DFT results

1. chalcopyrite CdSiAs2 (space group I-42d), (101) surface, ending in half a plane of As over Cd, from the bulk band edges: r2SCAN surface electron affinity 3.65 eV [lab value: CdSiAs2 (chalcopyrite, I-42d): surface electron affinity = 3.85 eV]
2. olivine-type Ca$_2$SiSe$_4$, interstitial Ca (Ca$_{\mathrm{i}}$): r²SCAN+rVV10 with HSE06 band edges (remark: further charges may be stable) transition level above valence band (+2/0) 2.45 eV, transition level below conduction band (+2/0) 1.00 eV
3. BaLaScO$_4$ (space group I4mm): r2SCAN powder d 2.68 pm/V, largest d with pump and harmonic polarised alike 3.21 pm/V, Miller ratio 0.065 pm/V
4. Ta$_3$Pd$_2$ (space group I4/mmm), neutral vacant Ta site (Va$_{\mathrm{Ta}}$) (next to 5 Pd and 9 Ta), 25-site supercell: HISS density of states within about 0.4 eV of the Fermi level 0.567 states/eV per atom